ZnGa2GeN4 (#121) | r2SCAN | total magnetic moment 0.00 μB per formula unit